Calculated properties

Calculations on LuRh2B2 (No. 70) with DFT (r2SCAN) yield a volume of 13.9 Å³ per atom.

Calculations on LiCoO2 (C2/m) with DFT (r2SCAN) yield a crystal density of 5.12 g/cc, an E_compound − E_competing phases of 39 meV/atom and an atomisation energy per atom of 4.71 eV per atom. Experimentally, LiCoO2 (layered rhombohedral, R-3m) has a density of 5.05 g/cm³.

Calculations on WC-type NbN (P-6m2) with DFT (PBEsol) yield a lattice constant a of 2.935 angstrom, a unit cell dimension c of 2.857 angstrom, a crystal density of 8.331 g/cc, an average distance from each atom to its closest neighbor of 2.216 angstrom, a shortest Nb nearest-neighbour distance of 2.216 angstrom and a longest Nb bond length in the first coordination shell of 2.216 angstrom. Experiment gives it a = 2.95, c = 2.772 Å (WC type, N-deficient, NbN0.80-NbN0.90). Experiment gives NbN (cubic, Fm-3m) a density of 8.47 g/cm³ (298 K).

Calculations on Cd(OH)Br (R3m) with DFT (r2SCAN) yield a r2SCAN-calculated ε_inf of 3.83.

Calculations on CsCrS2 (No. 166) (start: HSE06) with spin-polarised G0W0@HSE06 yield a separation between the conduction band edge and the lowest unoccupied d level in G₀W₀ starting from HSE06 of 0.00 eV.

With DFT (r2SCAN), we obtain for KLaTe2 (No. 166) a crystal density of 4.58 g/cc, an E_compound − E_competing phases of -110 meV/atom and an atomisation energy per atom of 4.10 eV per atom.

Calculations on BaCd2I6 (No. 13) with r²SCAN+rVV10 yield a crystal density of 4.92 g/cc, an E_compound − E_competing phases of 67 meV/atom and an atomisation energy per atom of 2.62 eV per atom.

Calculations on RbNi3Pt2Al4 (R-3m) with DFT (r2SCAN) yield a shear modulus G of 24 GPa and a Young's modulus of 64 GPa.

Calculations on CsScSnSe4 (Pm) with r²SCAN+rVV10 yield a formation energy per atom of -1.26 eV per atom.

With DFT (PBE), we obtain for Ge3SnSi2N8 (No. 6) (remark: doubtful: it includes the strain energy of another functional's geometry) a mixing enthalpy with respect to Pm Ge3Si3N8 and Pm Ge3Sn3N8 of 42.86 meV/atom.

Calculations on B2 indium monotelluride with r²SCAN+rVV10 yield a crystal density of 7.17 g/cc, an E_compound − E_competing phases of 322 meV/atom, an atomisation energy per atom of 2.69 eV per atom and a D(EF) of 0.58 per eV per atom. In the lab, InTe (tetragonal, I4/mcm) shows a density of 6.29 g/cm³.

Calculations on Ba2MgF6 (P-3m1) with PET-MAD-S 1.6 (machine-learned potential) (remark: without LO-TO splitting) yield a highest Γ-point phonon frequency of 573 cm-1.